Computed values

* Ti2CBi [P63/mmc]: r2SCAN meta-GGA ρ × λ (worst axis) 37.0 ×10⁻¹⁶ Ω m²
* ordered MnFeNiGa0.5Al0.5 [P-4m2, #115]: r2SCAN meta-GGA ρ × λ (worst axis) 13.7 ×10⁻¹⁶ Ω m², spin polarization of the current 14 %
* LiTl3Sb2Se6 [C2/m, #12]: r²SCAN+rVV10 ρ × λ (worst axis) 42.4 ×10⁻¹⁶ Ω m²
* LaCu2GeSi [I4mm]: r2SCAN meta-GGA ρ × λ (worst axis) 16.6 ×10⁻¹⁶ Ω m²
* Mo8Fe [I4/mmm, #139]: r2SCAN meta-GGA ρ × λ (worst axis) 17.5 ×10⁻¹⁶ Ω m²
* La6RhAl2 [P-62m, #189]: r2SCAN meta-GGA ρ × λ (worst axis) 49.9 ×10⁻¹⁶ Ω m²
* La4ZnGe3 [Pmm2]: r2SCAN meta-GGA ρ × λ (worst axis) 95.1 ×10⁻¹⁶ Ω m², spin polarization of the current 58 %
* TaPd6Cu [P4/mmm, #123]: r2SCAN meta-GGA ρ × λ (worst axis) 13.8 ×10⁻¹⁶ Ω m²
* Sn4BiSb2 [R-3m, #166]: r²SCAN+rVV10 ρ × λ (worst axis) 23.6 ×10⁻¹⁶ Ω m²
* La6HfO12 [R-3]: r2SCAN meta-GGA ρ × λ (worst axis) 135 ×10⁻¹⁶ Ω m², spin polarization of the current -100 %
* BaCu2Ga [Pmmn, #59]: r2SCAN meta-GGA ρ × λ (worst axis) 38.3 ×10⁻¹⁶ Ω m²
* CeMgRuRh [Pmmm, #47]: r2SCAN meta-GGA ρ × λ (worst axis) 14.8 ×10⁻¹⁶ Ω m²
* La4Bi2PN2 [C2/m]: r²SCAN+rVV10 ρ × λ (worst axis) 263 ×10⁻¹⁶ Ω m²
* Cu3Ga [Imm2]: r2SCAN meta-GGA ρ × λ (worst axis) 9.94 ×10⁻¹⁶ Ω m²
* NbCrGaC [P-6m2, #187]: r2SCAN meta-GGA ρ × λ (worst axis) 894 ×10⁻¹⁶ Ω m²
* Sc9ZrAl2 [P4/mmm, #123]: r2SCAN meta-GGA ρ × λ (worst axis) 36.5 ×10⁻¹⁶ Ω m²